## γ-GaSe [R3m], Ta substituting for Se (site 1 of 2), 7.14% Ta
HSE results
calculated HOMO-LUMO gap: 0.841 eV
net μ_spin per cell: 1 Bohr magnetons
largest local spin magnetic moment μ_spin: 0.727 Bohr magnetons

## NaAuS [P6₃/mmc], neutral vacant Au site, 24-atom cell
DFT-LDA results
calculated HOMO-LUMO gap: 0.000 eV

## ordered W₀.₅Mo₀.₅S₀.₅Te₁.₅ [Cm], Ta substitutional on W, 1 in 4
r2SCAN+rVV10 results
calculated HOMO-LUMO gap: 0.000 eV

## Cs4Au3Ag [Pmm2], Zn substituting for Ag, 1 in 4
GGA-PBEsol results
calculated HOMO-LUMO gap: 0.000 eV

## ordered Si₀.₅Ge₀.₃₇₅Sn₀.₁₂₅ [Cmm2], neutral vacant Sn site, 32-atom cell
r²SCAN results
calculated HOMO-LUMO gap: 0.000 eV

## PbCdSTe [Pmm2], neutral Cd antisite on the Te site (next to 2 Cd and 4 Pb), 32-atom cell
rVV10 results
calculated HOMO-LUMO gap: 0.123 eV